First-principles data

Within r2SCAN+rVV10 with HSE06 band edges, Sb on Ga's site in zinc-blende GaSb in F-43m is found to have a photoluminescence linewidth at room temperature for recombination of a conduction-band electron with the defect in charge state +2 of 0.19 eV. Fe_Al in wurtzite AlN was studied in hybrid DFT (HSE06), where its FWHM at room temperature of the luminescence from hole capture by a centre of charge -1 equals 0.59 eV.